DFT results

formula; symmetry; functional; result
Ag2C2O5; P1; r2SCAN meta-GGA; cell volume (Z = 1) 109.7 Å³
La2Co17C3 (lanthanum cobalt carbide); R-3m; DFT (PBE); unit cell volume (hexagonal axes, 66 atoms) 800.6 Å³
GaAl3As4; P3m1; PET-MAD-S 1.6 (machine-learned potential); "unit cell volume (8 atoms) 183.4 Å³; volume per atom 22.92 Å³"
NiSi2; Fm-3m; GFN1-xTB (tight binding); "conventional cell volume 179.6 Å³; number of formula units Z 4; volume per atom 14.96 Å³"
Li2Al2Se3Te; C2; r2SCAN meta-GGA; "unit cell volume 397.1 Å³; number of formula units Z 2"
FeTaO4; C2/m; DFT (PBEsol); volume of the unit cell (Z = 4) 309.0 Å³
MnAl2; P4/mmm; PET-OMat-S (machine-learned potential); "volume of the unit cell 48.04 Å³; number of atoms in the cell 3"
chalcopyrite silver thioaluminate; -; PET-OMat-S+D3(BJ) (machine-learned potential); "cell volume 332.8 Å³; number of atoms in the cell 16"
SnPbSe2 (tin lead selenide); P4/mmm; r2SCAN meta-GGA; "conventional cell volume 113.0 Å³; number of formula units Z 1"
V3SiB4; Pmmm; DFT (PBE); "cell volume 71.68 Å³; number of atoms in the cell 8"
V2CAs; P63/mmc; r2SCAN meta-GGA; "unit cell volume 94.16 Å³; number of atoms in the cell 8; volume per atom 11.77 Å³"
BZT (barium zinc tantalum oxide); -; r2SCAN meta-GGA; unit cell volume (Z = 1) 206.1 Å³
Ca2CO4; Pnma; r2SCAN+D3(BJ); volume of the unit cell (Z = 4) 336.5 Å³
rock-salt ScP; Fm-3m; r2SCAN meta-GGA; cell volume (Z = 4) 150.4 Å³
Hf3Zr3Si2O16; F222; MACE-MPA-0+D3(BJ) (machine-learned potential); "unit-cell volume 1022 Å³; number of formula units Z 4"
2H-WSSe; P6_3mc; rev-vdW-DF2; cell volume (Z = 2) 116.5 Å³
Co2AlSi2 (cobalt aluminum silicide); P-3m1; r2SCAN meta-GGA; unit cell volume (5 atoms) 60.15 Å³
V-W-Pd compound VWPd2; Cmmm; TPSS; unit cell volume (Z = 2) 115.8 Å³
LiSrAs (lithium strontium arsenide); P-6m2; r2SCAN meta-GGA; volume of the conventional unit cell (3 atoms) 72.45 Å³
lead(II) hydride; Fm-3m; PET-OMAD-S (machine-learned potential); volume of the unit cell (12 atoms) 166.4 Å³
InGaS2 (indium gallium sulfide); P4/mmm; r2SCAN meta-GGA; "unit cell volume 80.89 Å³; number of formula units Z 1"
NbBSn2; R3m; DFT (PBEsol); "cell volume V (hexagonal axes, 12 atoms) 222.7 Å³; volume per atom 18.56 Å³"
Nb-Ta-Mo compound Nb3TaMo4; P4/mmm; HSE06 hybrid DFT; "unit cell volume 131.6 Å³; number of atoms in the cell 8"
Pb2FePuO8 (lead iron plutonium oxide); Cmmm; r2SCAN meta-GGA; "unit-cell volume (24 atoms) 320.6 Å³; volume per atom 13.36 Å³"